DFT results

We ran B3LYP on Pb₃Bi(PO₄)₃ (#9) and found that its conventional cell volume (76 atoms) is 1195 Å³.
We ran DFT (r2SCAN) on ZrAgPdSn (#216) and found that its conventional cell volume is 298.5 Å³ and its number of atoms in the cell is 16.
When Mg₂TlSbN₄ (#31) is calculated with DFT-PBEsol, the conventional cell volume is 229.9 Å³ and the number of formula units Z is 2.
We ran OFR2 on Cs₂HfClBr₅ (#107) and found that its conventional cell volume (Z = 2) is 607.8 Å³.
When rock-salt yttrium nitride is calculated with revTPSS, the conventional cell volume (Z = 4) is 117.4 Å³.
We ran r²SCAN+rVV10 on V3C (Pnma) and found that its conventional cell volume (16 atoms) is 173.1 Å³.
When PbPd₂O₆ (#148) is calculated with r²SCAN+rVV10, the conventional cell volume (hexagonal axes, Z = 3) is 323.7 Å³.
We ran PET-OMat-S (machine-learned potential) on TiCuAl₂ (#119) and found that its conventional cell volume is 119.6 Å³ and its number of formula units Z is 2.